Computed values

## Cs4CaMg3F12 (R-3m, #166)
DFT (r2SCAN) results
energy of formation: -3.6 eV/atom

## BaPdRhO6 (P312), at 600 K
DFT (r2SCAN) results
lattice thermal conductivity within one 100 nm grain (a): 3.1 W/(m K)
lattice thermal conductivity within one 100 nm grain (b): 3.1 W/(m K)
lattice thermal conductivity within one 100 nm grain (c): 1.2 W/(m K)

## amorphous Ge44As8Se31Te17
r2SCAN+rVV10 results
remark: a learned potential made the glass; its conductivities tend to be high
Cahill-Pohl minimum thermal conductivity at 300 K: 0.34 W/(m K)
Cahill-Pohl minimum thermal conductivity at high temperature: 0.35 W/(m K)
longitudinal speed of sound: 2.73 km/s
transverse speed of sound: 1.52 km/s

## Cs3Bi2 (C2/c, #15)
r2SCAN+rVV10 results
vibrational free energy (50 K): 5 meV/atom
vibrational free energy (100 K): -10 meV/atom
vibrational free energy (200 K): -57 meV/atom
vibrational free energy (298 K): -117 meV/atom
vibrational free energy (600 K): -343 meV/atom
vibrational free energy (1000 K): -705 meV/atom

## Ba4Mn2O7 (Cmce, #64)
r2SCAN+U results
gap slope with pressure: 3.2 meV/GPa
calculated gap slope with log volume: -0.31 eV
calculated least direct gap slope with log volume: -0.28 eV
log moment slope with log volume: 0.20
hydrostatic bulk modulus: 94.5 GPa

## Ni2Ag3 (Immm, #71), in the unit cell of Ni2Cu3
PBEsol+DMFT results
largest lasting moment of a d shell in the paramagnet: 0.166 μB
largest instantaneous moment of a d shell: 0.949 μB
mass enhancement of the quasiparticles: 1.661

## In6WO12 (R-3, #148), -3% (0001) biaxial strain
DFT (r2SCAN) results
remark: without LO-TO splitting
top optical phonon: 829 cm-1

## HfZrS3Te (P3m1, #156), ε_biax = +1.5% in the (0001) plane, all other strains zero
r2SCAN+D3(BJ) results
mean distance to the nearest neighbour: 2.621 Å
shortest distance from S to its first shell of neighbours: 2.535 Å
longest distance from S to its first shell of neighbours: 2.591 Å

## YMnGa6 (P4/mmm, #123)
DFT (r2SCAN) results
remark: metallic, and in good metals electrons carry most of the heat
bulk over shear modulus: 1.68
longitudinal sound speed: 4.71 km/s
transverse sound speed: 2.71 km/s
mean sound speed: 3.01 km/s
Debye temperature: 342 K
minimum lattice thermal conductivity: 0.82 W/(m K)

## LaY2ScSe6 (R3, #146)
r2SCAN+rVV10 results
bulk over shear modulus: 2.97
longitudinal sound speed: 4.31 km/s
transverse sound speed: 2.08 km/s
mean sound speed: 2.33 km/s
Debye temperature: 228 K
minimum lattice thermal conductivity: 0.50 W/(m K)

## Sc2PdPtSb2 (Pm, #6)
DFT (r2SCAN) results
electron density of states mass: 1.1 m_e
effective density of conduction states at 300 K: 2.8e+19 per cm³
distance to the next conduction band: 0.15 eV
hole mass: 0.36 m_e
hole density of states mass: 1.1 m_e
effective density of valence states at 300 K: 2.9e+19 per cm³

## TiCu3 (I4/mmm, #139), in the unit cell of TiAl3
HSE12s results
lowest optical phonon at the zone centre (negative if imaginary): 74.38 cm⁻¹

## PdV2O6 (P-1, #2)
r2SCAN+U+rVV10 results
volume: 14 Å³/atom

## La2Fe2O3S2 (I4/mmm, #139)
DFT (r2SCAN) results
lowest optical phonon at the zone centre (negative if imaginary): 62.37 cm⁻¹

## Sc3Si5/diamond(110)
DFT (r2SCAN) results
interface energy: 3.41 J/m²

## CaCr2F10 (C2, #5)
r2SCAN+U results
spontaneous polarisation: 2.9 μC/cm²
switching barrier upper bound: 10.1 meV/atom